{"compound": "Li₂Ba₅CaN₂", "space_group": "Amm2, no. 38", "method": "DFT-r2SCAN", "unit cell volume [Å³]": 773.0, "number of formula units Z": 2}
{"compound": "BiTe2", "space_group": "P-3m1", "method": "optB86b-vdW", "unit cell volume (Z = 1) [Å³]": 100.6, "volume per atom [Å³]": 33.52}
{"compound": "Sr₃AsP", "space_group": "P3m1, no. 156", "method": "DFT-r2SCAN", "remark": "doubtful: it relaxed to a cell whose proportions differ from the given one's by over 8%", "unit cell volume [Å³]": 163.3, "number of atoms in the cell": 5}
{"compound": "NiMoF₆", "space_group": "R3̄, no. 148", "method": "MACE-MPA-0 (machine-learned potential)", "unit cell volume (hexagonal axes, 24 atoms) [Å³]": 342.1}